First-principles data

1. monoclinic La2SiO5, (100) facet, outermost layer O, subsurface La, from the bulk band edges: r²SCAN valence band maximum below the vacuum level 5.3 eV
2. InZnNO (space group #29), (100) facet, thickness t = 8.8 Å: PBEsol valence band maximum below the vacuum level 5.5 eV
3. ScAl7N8 (space group Cm), (021) surface, ending in Al4N3 over N, from the bulk band edges: HSE06 valence band maximum below the vacuum level 6.9 eV
4. BaZnMnF6 (space group P312), (10-10) surface, ending in 2 F over Zn, from the bulk band edges: HSE06 valence band maximum below the vacuum level 6.9 eV
5. Zn2Ti3O8 (space group P4332), (110) surface, ending in half a plane of Ti2O4 over 2 O, from the bulk band edges: r²SCAN valence band maximum below the vacuum level 8.1 eV
6. Ba5Sb3F (space group #140), (112) facet, outermost layer half a plane of Ba2F2, subsurface Ba, from the bulk band edges: r2SCAN+rVV10 valence band maximum below the vacuum level 2.3 eV
7. Mn2Lu2O7 (space group #227), (211) facet: r²SCAN valence band maximum below the vacuum level 5.3 eV
8. ordered Mg0.125Zn0.875O (space group #156), (10-10) facet, outermost layer Zn2O2, subsurface Zn2O2 and MgZnO2, from the bulk band edges: HSE06 valence band maximum below the vacuum level 7.0 eV